{"formula": "Pt5CdAs", "sg": "P4/mmm", "xc": "DFT (r2SCAN)", "cell volume V [Å³]": 114.5, "number of formula units Z": 1}
{"formula": "Sr3MgO4", "sg": "Pm-3m", "xc": "hybrid DFT (HSE06)", "cell volume V [Å³]": 125.5, "number of formula units Z": 1, "volume per atom [Å³]": 15.69}
{"formula": "SrRh2Sn2", "sg": "I4/mmm", "xc": "r2SCAN+SOC", "cell volume V (10 atoms) [Å³]": 226.8, "volume per atom [Å³]": 22.68}
{"formula": "Sr2Cu2MgO2Se2", "sg": "I4/mmm", "xc": "DFT (PBEsol)", "cell volume V (18 atoms) [Å³]": 294.5, "volume per atom [Å³]": 16.36}
{"formula": "Ta5Se4", "sg": "I4/m", "xc": "hybrid DFT (HSE06)", "cell volume V [Å³]": 330.2, "number of atoms in the cell": 18, "volume per atom [Å³]": 18.34}
{"formula": "L12 YPt3", "sg": "Pm-3m", "xc": "DFT (PBEsol)", "cell volume V [Å³]": 67.07, "number of formula units Z": 1, "volume per atom [Å³]": 16.77}
{"formula": "La3FeWO9", "sg": "P63", "xc": "PBE+U", "cell volume V [Å³]": 425.6, "number of atoms in the cell": 28}
{"formula": "Zr4SnC2Se", "sg": "P-6m2", "xc": "r2SCAN+rVV10", "cell volume V [Å³]": 137.5, "number of formula units Z": 1, "volume per atom [Å³]": 17.18}
{"formula": "GaAl4P5", "sg": "I-4m2", "xc": "DFT (PBEsol)", "cell volume V (20 atoms) [Å³]": 408.0, "volume per atom [Å³]": 20.40}
{"formula": "Cd3Se2Te", "sg": "P-3m1", "xc": "PET-OMat-S (machine-learned potential)", "cell volume V [Å³]": 152.3, "number of atoms in the cell": 6}
{"formula": "tellurantimony (Sb2Te3)", "xc": "rev-vdW-DF2", "cell volume V (hexagonal axes) [Å³]": 491.2, "number of atoms in the cell": 15, "volume per atom [Å³]": 32.75}
{"formula": "MnScZrF9", "sg": "P3m1", "xc": "DFT (PBEsol)", "cell volume V [Å³]": 204.1, "number of formula units Z": 1}